At the Boltzmann equation in r²SCAN+U, with Bi's mass set to 58.7 level, Bi₂NiO₆ [P4₂/mnm] (temperature: 300, mass of: Bi, mass: 58.7) (remark: without scattering by spins) shows a lattice thermal conductivity along the b axis at 300 K (BTE, r2SCAN+U) with the atomic mass of one element modified of 12.58 W m-1 K-1 and a lattice thermal conductivity along the c axis at 300 K (BTE, r2SCAN+U, one element's mass altered) of 15.63 W m-1 K-1.